DFT results

Within r²SCAN with HSE06 band edges, a Ga-on-P antisite defect in Ga<sub>2</sub>Sr<sub>3</sub>P<sub>4</sub> (#15) (site (0.12, 0.32, 0.02), multiplicity 8, Wyckoff letter f) is found to have a charge-state transition level (+2/+1) referenced to the VBM of 0.12 eV, a charge-state transition level (+2/+1) under the CBM of 1.65 eV, a charge-state transition level (+1/0) referenced to the VBM of 0.36 eV, a charge-state transition level (+1/0) under the CBM of 1.42 eV, a charge-state transition level (0/-1) referenced to the VBM of 0.70 eV and a charge-state transition level (0/-1) under the CBM of 1.07 eV.
Within DD-RSH-CAM, a missing S atom in IrSiS (#14) is found to have a charge-state transition level (-1/-2) referenced to the VBM of 1.31 eV and a charge-state transition level (-1/-2) under the CBM of 0.31 eV.
Li on Sr's site in BaSrO2 (R-3m) was studied in HSE06 hybrid DFT, where its charge-state transition level (+1/-1) referenced to the VBM equals 0.77 eV and its charge-state transition level (+1/-1) under the CBM equals 3.23 eV.
Within r²SCAN with HSE06 band edges, a missing As atom in Mg<sub>2</sub>Si<sub>2</sub>As<sub>3</sub>P (#5) (on the 2a site, fractional coordinates 0, 0.7, 0) is found to have a charge-state transition level (0/-1) referenced to the VBM of 0.99 eV and a charge-state transition level (0/-1) under the CBM of 0.85 eV.
A missing Ga atom in ordered Ga<sub>0.75</sub>Al<sub>0.25</sub>N (#215) was studied in HSE06 hybrid DFT (remark: further charges may be stable), where its charge-state transition level (+3/+1) referenced to the VBM equals 0.80 eV, its charge-state transition level (+3/+1) under the CBM equals 2.83 eV, its charge-state transition level (+1/0) referenced to the VBM equals 0.91 eV, its charge-state transition level (+1/0) under the CBM equals 2.72 eV, its charge-state transition level (0/-1) referenced to the VBM equals 1.70 eV and its charge-state transition level (0/-1) under the CBM equals 1.93 eV.
Within PBE0, a Cl-for-O substitution neighboring an O self-interstitial in corundum (aluminum oxide) (remark: at or just beyond a band edge in HSE06) is found to have a charge-state transition level (-1/-3) referenced to the VBM of 8.63 eV and a charge-state transition level (-1/-3) under the CBM of 0.23 eV.
Within HSE06 hybrid DFT, a Cu-on-Al antisite defect in Al<sub>2</sub>CuAgSe<sub>4</sub> (#121) is found to have a charge-state transition level (-1/-2) referenced to the VBM of 0.89 eV and a charge-state transition level (-1/-2) under the CBM of 0.86 eV.
Within DD-RSH-CAM, Li on Hg's site in Hg2P2O7·2H2O (P-1) (site 2i at 0.19 0.23 0.02) (remark: further charges may be stable) is found to have a charge-state transition level (0/-1) referenced to the VBM of 2.13 eV and a charge-state transition level (0/-1) under the CBM of 3.76 eV.
N on O's site in Sr2GeO4 (P21/c) (site 4e at 0.28 0.52 0.06) was studied in HSE06 hybrid DFT, where its charge-state transition level (+3/+2) referenced to the VBM equals 0.46 eV, its charge-state transition level (+3/+2) under the CBM equals 5.06 eV, its charge-state transition level (+2/+1) referenced to the VBM equals 1.11 eV, its charge-state transition level (+2/+1) under the CBM equals 4.41 eV, its charge-state transition level (+1/0) referenced to the VBM equals 2.33 eV and its charge-state transition level (+1/0) under the CBM equals 3.19 eV.
Within PBE0, F on O's site next to S on O's site in β-Ga2O3 (C2/m) is found to have a charge-state transition level (+3/+1) referenced to the VBM of 1.63 eV.
Within HSE06 hybrid DFT, O vacancy in Hf7ZrO16 (P1) (site 1a at 0.19 0.55 0.4) is found to have a charge-state transition level (+2/+1) referenced to the VBM of 3.63 eV, a charge-state transition level (+2/+1) under the CBM of 2.27 eV, a charge-state transition level (+1/0) referenced to the VBM of 4.11 eV and a charge-state transition level (+1/0) under the CBM of 1.80 eV.
Within r²SCAN with HSE06 band edges, a missing Se atom in CuBSe<sub>2</sub> (#33) (on the 4a site, fractional coordinates 0.11, 0.14, 0.61) (remark: further charges may be stable) is found to have a charge-state transition level (+2/0) referenced to the VBM of 0.27 eV, a charge-state transition level (+2/0) under the CBM of 2.34 eV, a charge-state transition level (0/-2) referenced to the VBM of 1.05 eV and a charge-state transition level (0/-2) under the CBM of 1.56 eV.